| Compound | Symmetry | Theory | K NQCC (absolute value) [MHz] | Position of the highest-frequency peak in the potassium NQR spectrum [MHz] |
|---|---|---|---|---|
| Br6K2PuRb | P2_1/c, no. 14 | r2SCAN+U | 1.59 | 0.845 |